With r2SCAN+rVV10, we obtain for triclinic C6H6As2Cl4N2 (space group No. 2) a mean Bader basin volume (C) of 10.1 Å³, a mean Bader basin volume (H) of 6.7 Å³, a mean Bader basin volume (As) of 18.7 Å³, a mean Bader basin volume (N) of 13.3 Å³ and a mean Bader basin volume (Cl) of 31.1 Å³. With DFT-r2SCAN, we obtain for monoclinic AuRhSr2 (space group No. 11) a mean Bader basin volume (Sr) of 20.7 Å³, a mean Bader basin volume (Rh) of 33.8 Å³ and a mean Bader basin volume (Au) of 34.4 Å³. With DFT-r2SCAN, we obtain for Sc4Sb2PSe (space group P2/m) a mean Bader basin volume (Sc) of 11.6 Å³, a mean Bader basin volume (Sb) of 36.1 Å³, a mean Bader basin volume (P) of 29.9 Å³ and a mean Bader basin volume (Se) of 30.1 Å³. Calculations on orthorhombic Al16Pd9Sr2 (space group No. 71) with DFT-r2SCAN yield a mean Bader basin volume (Sr) of 18.2 Å³, a mean Bader basin volume (Pd) of 30.0 Å³ and a mean Bader basin volume (Al) of 9.5 Å³. Calculations on triclinic Cu2Ti3WP6O24 (space group No. 1) with r2SCAN+U yield a mean Bader basin volume (Cu) of 16.6 Å³, a mean Bader basin volume (Ti) of 6.8 Å³, a mean Bader basin volume (W) of 11.1 Å³, a mean Bader basin volume (P) of 2.8 Å³ and a mean Bader basin volume (O) of 15.6 Å³. Calculations on trigonal C10H8N4S (space group No. 154) with r2SCAN+rVV10 yield a mean Bader basin volume (C) of 10.7 Å³, a mean Bader basin volume (H) of 5.7 Å³, a mean Bader basin volume (N) of 13.9 Å³ and a mean Bader basin volume (S) of 25.4 Å³. Calculations on C15H18O2 (space group P-1) with r2SCAN+rVV10 yield a mean Bader basin volume (C) of 10.1 Å³, a mean Bader basin volume (H) of 6.4 Å³ and a mean Bader basin volume (O) of 17.5 Å³. Calculations on CsCl-type PdLu with DFT-r2SCAN yield a mean Bader basin volume (Lu) of 14.7 Å³ and a mean Bader basin volume (Pd) of 25.1 Å³. Calculations on triclinic Al3Ca8 (space group No. 2) with DFT-r2SCAN yield a mean Bader basin volume (Ca) of 18.9 Å³ and a mean Bader basin volume (Al) of 67.5 Å³. With DFT-r2SCAN, we obtain for tetragonal Pt9MnHf2 (space group No. 123) a mean Bader basin volume (Hf) of 11.2 Å³, a mean Bader basin volume (Mn) of 9.9 Å³ and a mean Bader basin volume (Pt) of 17.4 Å³. Calculations on Sr2LaZn3 (space group Cmmm) with DFT-r2SCAN yield a mean Bader basin volume (Sr) of 21.8 Å³, a mean Bader basin volume (La) of 26.4 Å³ and a mean Bader basin volume (Zn) of 33.2 Å³. With DFT-r2SCAN, we obtain for orthorhombic In3Nb2Ti3 (space group No. 71) a mean Bader basin volume (Ti) of 13.6 Å³, a mean Bader basin volume (Nb) of 19.6 Å³ and a mean Bader basin volume (In) of 24.0 Å³. Calculations on monoclinic Sn5Ga2Ba5 (space group No. 12) with DFT-r2SCAN yield a mean Bader basin volume (Ba) of 31.0 Å³, a mean Bader basin volume (Ga) of 26.9 Å³ and a mean Bader basin volume (Sn) of 45.2 Å³. With DFT-r2SCAN, we obtain for Rb3Li(SeO3)2 (space group P-3m1) a mean Bader basin volume (Rb) of 25.2 Å³, a mean Bader basin volume (Li) of 4.1 Å³, a mean Bader basin volume (Se) of 20.2 Å³ and a mean Bader basin volume (O) of 17.1 Å³. Calculations on CaAu2Zn2 (space group I4/mmm) with DFT-r2SCAN yield a mean Bader basin volume (Ca) of 14.4 Å³, a mean Bader basin volume (Au) of 26.8 Å³ and a mean Bader basin volume (Zn) of 16.2 Å³. Calculations on monoclinic KZrHP2O8 (space group No. 13) with DFT-r2SCAN yield a mean Bader basin volume (K) of 20.2 Å³, a mean Bader basin volume (Zr) of 10.0 Å³, a mean Bader basin volume (H) of 1.3 Å³, a mean Bader basin volume (P) of 2.8 Å³ and a mean Bader basin volume (O) of 17.4 Å³. Calculations on orthorhombic Sn5CaSr2 (space group No. 63) with DFT-r2SCAN yield a mean Bader basin volume (Sr) of 20.9 Å³, a mean Bader basin volume (Ca) of 16.2 Å³ and a mean Bader basin volume (Sn) of 37.2 Å³. Calculations on BiMnRhO6 (space group P42nm) with r2SCAN+U yield a mean Bader basin volume (Bi) of 12.9 Å³, a mean Bader basin volume (Mn) of 7.2 Å³, a mean Bader basin volume (Rh) of 11.3 Å³ and a mean Bader basin volume (O) of 11.8 Å³. Calculations on tetragonal BiThSb (space group No. 129) with r2SCAN+rVV10 yield a mean Bader basin volume (Th) of 24.5 Å³, a mean Bader basin volume (Bi) of 30.9 Å³ and a mean Bader basin volume (Sb) of 36.7 Å³. Calculations on monoclinic Pd4Ge3Si (space group No. 6) with DFT-r2SCAN yield a mean Bader basin volume (Pd) of 17.0 Å³, a mean Bader basin volume (Ge) of 15.1 Å³ and a mean Bader basin volume (Si) of 13.2 Å³. Calculations on SrFeRuAs2 (space group I-4m2) with DFT-r2SCAN yield a mean Bader basin volume (Sr) of 19.1 Å³, a mean Bader basin volume (Fe) of 12.5 Å³, a mean Bader basin volume (Ru) of 19.1 Å³ and a mean Bader basin volume (As) of 24.0 Å³. With DFT-r2SCAN, we obtain for monoclinic Sc4YLa3O12 (space group No. 6) a mean Bader basin volume (La) of 17.9 Å³, a mean Bader basin volume (Y) of 12.9 Å³, a mean Bader basin volume (Sc) of 8.1 Å³ and a mean Bader basin volume (O) of 13.5 Å³. With DFT-r2SCAN, we obtain for orthorhombic ZnPt6Ni5 (space group No. 65) a mean Bader basin volume (Ni) of 9.9 Å³, a mean Bader basin volume (Pt) of 16.7 Å³ and a mean Bader basin volume (Zn) of 9.8 Å³. With DFT-r2SCAN, we obtain for tetragonal ZnPt2MgLi4 (space group No. 115) a mean Bader basin volume (Li) of 3.4 Å³, a mean Bader basin volume (Mg) of 7.1 Å³, a mean Bader basin volume (Pt) of 38.8 Å³ and a mean Bader basin volume (Zn) of 16.5 Å³. With DFT-r2SCAN, we obtain for tetragonal Ru5NbSc2Si2 (space group No. 127) a mean Bader basin volume (Sc) of 10.5 Å³, a mean Bader basin volume (Nb) of 13.2 Å³, a mean Bader basin volume (Ru) of 19.6 Å³ and a mean Bader basin volume (Si) of 10.2 Å³. Calculations on Co4AlGe3 (space group R3) with DFT-r2SCAN yield a mean Bader basin volume (Co) of 12.6 Å³, a mean Bader basin volume (Al) of 5.5 Å³ and a mean Bader basin volume (Ge) of 13.8 Å³. Calculations on orthorhombic Cr2YLuO8 (space group No. 22) with r2SCAN+U yield a mean Bader basin volume (Lu) of 11.5 Å³, a mean Bader basin volume (Y) of 11.8 Å³, a mean Bader basin volume (Cr) of 7.6 Å³ and a mean Bader basin volume (O) of 14.5 Å³. With DFT-r2SCAN, we obtain for Ti2Pt9Zn (space group P4/mmm) a mean Bader basin volume (Ti) of 8.7 Å³, a mean Bader basin volume (Pt) of 16.9 Å³ and a mean Bader basin volume (Zn) of 10.1 Å³. Calculations on monoclinic Ce2NaRb3S6 (space group No. 12) with r2SCAN+rVV10 yield a mean Bader basin volume (Rb) of 27.8 Å³, a mean Bader basin volume (Na) of 9.7 Å³, a mean Bader basin volume (Ce) of 18.7 Å³ and a mean Bader basin volume (S) of 34.4 Å³. Calculations on SrSnO3 (space group P4/mbm) with DFT-r2SCAN yield a mean Bader basin volume (Sr) of 16.2 Å³, a mean Bader basin volume (Sn) of 9.4 Å³ and a mean Bader basin volume (O) of 13.6 Å³. Calculations on monoclinic MnNa2SiO4 (space group No. 7) with r2SCAN+U yield a mean Bader basin volume (Na) of 8.8 Å³, a mean Bader basin volume (Mn) of 12.8 Å³, a mean Bader basin volume (Si) of 2.9 Å³ and a mean Bader basin volume (O) of 17.8 Å³. With r2SCAN+U, we obtain for tetragonal Mg30CuCaO32 (space group No. 123) a mean Bader basin volume (Ca) of 9.8 Å³, a mean Bader basin volume (Cu) of 8.7 Å³, a mean Bader basin volume (Mg) of 4.5 Å³ and a mean Bader basin volume (O) of 14.1 Å³.